According to r2SCAN, perovskite lanthanum tungsten nitride has a volume of the unit cell (hexagonal axes, Z = 6) of 389.1 Å³.